DFT results

r²SCAN+D3(BJ) gives tetragonal MgCu₂SiS₄ (space group I-42m, no. 121) ((001) in-plane biaxial strain of +1.5%) an energy relative to the unstrained cell of 2.493 meV/atom and a mean in-plane stress, positive in tension of 1.445 GPa.
MACE-MPA-0 (machine-learned potential) gives tetragonal Sr₂Ca₂SbBiO (space group I4mm, no. 107) (uniaxially strained by -1% along [001]) an energy relative to the unstrained cell of 0.688 meV/atom and a uniaxial stress, positive in tension of -0.759 GPa.
r2SCAN gives a nanosheet of ordered Hf₀.₇₅Ti₀.₂₅S₂ (ε_biax = +1.5% in plane) an energy relative to the unstrained cell of 5.259 meV/atom and a mean in-plane stress, positive in tension of 1.458 N/m.
PET-MAD-S 1.6 (machine-learned potential) gives TaP (space group I41md) (-1.2% uniaxial strain along [001]) an energy relative to the unstrained cell of 1.234 meV/atom and a uniaxial stress, positive in tension of -2.176 GPa.
r²SCAN+D3(BJ) predicts that trigonal ZrP₂O₆F₂ (space group P-3m1, no. 164) ((0001) in-plane biaxial strain of +3%) has an energy relative to the unstrained cell of 14.22 meV/atom and a mean in-plane stress, positive in tension of 5.764 GPa.
MACE-MPA-0 (machine-learned potential) predicts that pyrite-type lead dioxide (space group Pa-3, no. 205) ((001) in-plane biaxial strain of -1%) has an energy relative to the unstrained cell of 1.865 meV/atom and a mean in-plane stress, positive in tension of -2.225 GPa.
r2SCAN predicts that trigonal Ga₂Al₄AsBi₅ (space group P3m1, no. 156) (+2% biaxial (11-20) strain at constant perpendicular cell length) has an energy relative to the unstrained cell of 7.952 meV/atom and a mean in-plane stress, positive in tension of 2.078 GPa.
PET-OMat-S (machine-learned potential) gives tetragonal In₂AlBN₄ (space group I-4, no. 82) (uniaxially strained by +2% along [110]) an energy relative to the unstrained cell of 3.587 meV/atom and a uniaxial stress, positive in tension of 4.841 GPa.